Calculated properties

With r2SCAN, we obtain for Hf4GeC2Bi in P-6m2, no. 187 a barycentre of the filled part of the C 2p band referenced to the Fermi energy of -3.90 eV, a Bi 6s PDOS per atom integrated over occupied states of 1.7, a barycentre of the filled part of the Bi 6s band referenced to the Fermi energy of -11.89 eV, a Bi 6p PDOS per atom integrated over occupied states of 3.4 and a barycentre of the filled part of the Bi 6p band referenced to the Fermi energy of -3.94 eV.

With r2SCAN+rVV10, we obtain for Rb2Mn2US6 in C2/m, no. 12 a barycentre of the filled part of the U 5f band referenced to the Fermi energy of -1.33 eV, a S 3p PDOS per atom integrated over occupied states of 4.8 and a barycentre of the filled part of the S 3p band referenced to the Fermi energy of -2.91 eV.

With r2SCAN, we obtain for Cr4PuSe8 in R-3m, no. 166 a barycentre of the filled part of the Se 4p band referenced to the Fermi energy of -2.77 eV.

Calculations on Ni5GaSe8 in F-43m, no. 216 with r2SCAN yield a barycentre of the filled part of the Se 4p band referenced to the Fermi energy of -3.68 eV.

With r2SCAN, we obtain for Hf2AlBi3 in P-4m2, no. 115 a barycentre of the filled part of the Bi 6p band referenced to the Fermi energy of -2.92 eV.

With r2SCAN, we obtain for PdSnSe2 in Pmn21 a barycentre of the filled part of the Se 4p band referenced to the Fermi energy of -3.40 eV.

With r2SCAN, we obtain for Li2AgNpS4 in P2/m, no. 10 a barycentre of the filled part of the S 3p band referenced to the Fermi energy of -2.73 eV.